First-principles data

compound & symmetry & theory & result \\
\hline
WPb2O5 & Cc, #9 & r2SCAN & cell volume V (32 atoms) 484.8 Å³ \\
Pt3Se4Te2 & P-3m1 & r2SCAN+rVV10 & cell volume V (9 atoms) 204.1 Å³ \\
B2 AlRu & Pm-3m, #221 & r2SCAN & cell volume V 26.52 Å³; number of formula units Z 1 \\
Ti3Mo3SiGe2 & P-62m & r2SCAN & cell volume V 138.7 Å³; number of atoms in the cell 9 \\
CoRhTa2 & P4/mmm, #123 & SOGGA11 & cell volume V (Z = 1) 61.04 Å³ \\
VAgCs2TeS3 & Cc, #9 & r2SCAN & cell volume V 1093 Å³; number of atoms in the cell 32 \\
Al2Be2CaN4 & P-3m1, #164 & r2SCAN & cell volume V (9 atoms) 87.30 Å³ \\
Zn3LaCa2 & P4/mmm, #123 & r2SCAN & cell volume V (Z = 1) 151.0 Å³; volume per atom 25.16 Å³ \\